First-principles data

Within DFT (r2SCAN), RbH2I3O9 (space group P1) is found to have an energy above hull (E_hull) of 0.0 meV/atom, a cohesion energy of 2.98 eV/atom, a mass per unit volume of 4.48 g/cm3 and a SOC-corrected formation energy of -0.649 eV/atom.

NaGeCl3 (space group R3c) (+0.75% biaxial strain in the (0001) plane) was studied in r2SCAN+D3(BJ)-ATM, where its static dielectric constant equals 5.

Within r2SCAN+rVV10, SrMnGe2S6 (space group C2/c) is found to have a ΔHf of -0.9 eV/atom.

Nb2Fe3Si (space group P6_3/mmc) was studied in DFT (r2SCAN), where its average atomic basin volume of niobium from Bader analysis equals 14.3 Å3, its average atomic basin volume of iron from Bader analysis equals 12.3 Å3 and its average atomic basin volume of silicon from Bader analysis equals 14.7 Å3.